1. PdCu5Y2Ba4O14 in Fmmm, No. 69: r2SCAN+U zz component of the Ba electric-field-gradient tensor in its principal axis system 7.65 ×10²¹ V/m², EFG asymmetry parameter η at the Ba site 0.98, abs(C_Q) for Ba 43.7 MHz, maximum barium nuclear quadrupole resonance (NQR) frequency 25.1 MHz, zz component of the Y electric-field-gradient tensor in its principal axis system -1.59 ×10²¹ V/m², EFG asymmetry parameter η at the Y site 0.98
2. K5SiP3 in Pnma, No. 62: r2SCAN+rVV10 zz component of the Si electric-field-gradient tensor in its principal axis system 6.13 ×10²¹ V/m², EFG asymmetry parameter η at the Si site 0.04
3. BaGeTe3 in C2/m, No. 12: r2SCAN+rVV10 zz component of the Ba electric-field-gradient tensor in its principal axis system 7.30 ×10²¹ V/m², EFG asymmetry parameter η at the Ba site 0.04, abs(C_Q) for Ba 41.6 MHz, maximum barium nuclear quadrupole resonance (NQR) frequency 20.8 MHz, zz component of the Ge electric-field-gradient tensor in its principal axis system -4.08 ×10²¹ V/m², EFG asymmetry parameter η at the Ge site 0.93
4. Ba3GdLuS6 in R-3c: r2SCAN+rVV10 zz component of the Ba electric-field-gradient tensor in its principal axis system 5.01 ×10²¹ V/m², EFG asymmetry parameter η at the Ba site 0.45, abs(C_Q) for Ba 28.6 MHz, maximum barium nuclear quadrupole resonance (NQR) frequency 14.8 MHz, zz component of the Gd electric-field-gradient tensor in its principal axis system -17.9 ×10²¹ V/m², EFG asymmetry parameter η at the Gd site 0.00
5. AuSiTe in C2/m, No. 12: r2SCAN+rVV10 zz component of the Si electric-field-gradient tensor in its principal axis system -4.53 ×10²¹ V/m², EFG asymmetry parameter η at the Si site 0.13, zz component of the Te electric-field-gradient tensor in its principal axis system -28.0 ×10²¹ V/m², EFG asymmetry parameter η at the Te site 0.47
6. Al7Fe2MgLa in Pbam, No. 55: r²SCAN zz component of the La electric-field-gradient tensor in its principal axis system -9.00 ×10²¹ V/m², EFG asymmetry parameter η at the La site 0.36, abs(C_Q) for La 44.8 MHz, maximum lanthanum nuclear quadrupole resonance (NQR) frequency 9.48 MHz, zz component of the Mg electric-field-gradient tensor in its principal axis system -2.88 ×10²¹ V/m², EFG asymmetry parameter η at the Mg site 0.27
7. C22H34N2Ni2O20 in P-1, No. 2: r2SCAN+rVV10 zz component of the N electric-field-gradient tensor in its principal axis system -2.99 ×10²¹ V/m², EFG asymmetry parameter η at the N site 0.89, abs(C_Q) for N 1.48 MHz, maximum nitrogen nuclear quadrupole resonance (NQR) frequency 1.44 MHz
8. IrRhMg6Sr2 in Fm-3m, No. 225: r²SCAN zz component of the Sr electric-field-gradient tensor in its principal axis system 0.00 ×10²¹ V/m², zz component of the Mg electric-field-gradient tensor in its principal axis system -3.55 ×10²¹ V/m², EFG asymmetry parameter η at the Mg site 0.00, abs(C_Q) for Mg 17.1 MHz, maximum magnesium nuclear quadrupole resonance (NQR) frequency 5.13 MHz, zz component of the Rh electric-field-gradient tensor in its principal axis system 0.00 ×10²¹ V/m²
9. C11H8FN3O in Pc, No. 7: r2SCAN+rVV10 zz component of the O electric-field-gradient tensor in its principal axis system -15.5 ×10²¹ V/m², EFG asymmetry parameter η at the O site 0.20, abs(C_Q) for O 9.57 MHz, maximum oxygen nuclear quadrupole resonance (NQR) frequency 2.85 MHz, zz component of the F electric-field-gradient tensor in its principal axis system 26.9 ×10²¹ V/m², EFG asymmetry parameter η at the F site 0.17
10. CuAs2O6 in C2/c, No. 15: r2SCAN+U zz component of the Cu electric-field-gradient tensor in its principal axis system 25.5 ×10²¹ V/m², EFG asymmetry parameter η at the Cu site 0.13, abs(C_Q) for Cu 136 MHz, maximum copper nuclear quadrupole resonance (NQR) frequency 68.0 MHz, zz component of the As electric-field-gradient tensor in its principal axis system -15.3 ×10²¹ V/m², EFG asymmetry parameter η at the As site 0.45
11. Pd5In2Ga in Pbam: r²SCAN zz component of the In electric-field-gradient tensor in its principal axis system 4.08 ×10²¹ V/m², EFG asymmetry parameter η at the In site 0.37, abs(C_Q) for In 76.2 MHz, maximum indium nuclear quadrupole resonance (NQR) frequency 12.6 MHz, zz component of the Ga electric-field-gradient tensor in its principal axis system 6.07 ×10²¹ V/m², EFG asymmetry parameter η at the Ga site 0.35
12. PdTaTi in P4/nmm, No. 129: r²SCAN zz component of the Ti electric-field-gradient tensor in its principal axis system 0.27 ×10²¹ V/m², EFG asymmetry parameter η at the Ti site 0.00, abs(C_Q) for Ti 1.62 MHz, maximum titanium nuclear quadrupole resonance (NQR) frequency 0.346 MHz, zz component of the Ta electric-field-gradient tensor in its principal axis system -6.19 ×10²¹ V/m², EFG asymmetry parameter η at the Ta site 0.00